DFT results

Na3Cd2RuO6 in C2/m / r2SCAN / field gradient Vzz (Cd): 6.24 ×10²¹ V/m² / field gradient's asymmetry (Cd): 0.25 / field gradient Vzz (Ru): -2.28 ×10²¹ V/m² / field gradient's asymmetry (Ru): 0.30 / quadrupole coupling size (Ru): 25.4 MHz / highest NQR line (Ru): 7.48 MHz
BaRhIrGa2 in I-4m2 / r2SCAN / field gradient Vzz (Ga): 3.76 ×10²¹ V/m² / field gradient's asymmetry (Ga): 0.94 / quadrupole coupling size (Ga): 15.5 MHz / highest NQR line (Ga): 8.84 MHz
FrNaHgTe2 in Cmme / r2SCAN+rVV10 / field gradient Vzz (Te): 52.8 ×10²¹ V/m² / field gradient's asymmetry (Te): 0.04
Sr3PuO6 in R-3 / r2SCAN+U / field gradient Vzz (Sr): -3.93 ×10²¹ V/m² / field gradient's asymmetry (Sr): 0.21 / quadrupole coupling size (Sr): 29.0 MHz / highest NQR line (Sr): 4.81 MHz
Ni3CuAl4 in P4/mmm / r2SCAN / field gradient Vzz (Cu): -0.42 ×10²¹ V/m² / field gradient's asymmetry (Cu): 0.00 / quadrupole coupling size (Cu): 2.25 MHz / highest NQR line (Cu): 1.12 MHz
CaIrSb2 in P4/nmm / r2SCAN / field gradient Vzz (Ca): -1.09 ×10²¹ V/m² / field gradient's asymmetry (Ca): 0.00 / quadrupole coupling size (Ca): 1.08 MHz / highest NQR line (Ca): 0.231 MHz
Sr2Pt3GaGe4 in P-4m2 / r2SCAN / field gradient Vzz (Sr): 2.17 ×10²¹ V/m² / field gradient's asymmetry (Sr): 0.98 / quadrupole coupling size (Sr): 16.0 MHz / highest NQR line (Sr): 2.45 MHz / field gradient Vzz (Ga): -6.03 ×10²¹ V/m² / field gradient's asymmetry (Ga): 0.00
La4N2Te3 in Pnma / r2SCAN+rVV10 / field gradient Vzz (N): -1.20 ×10²¹ V/m² / field gradient's asymmetry (N): 0.36 / quadrupole coupling size (N): 0.594 MHz / highest NQR line (N): 0.500 MHz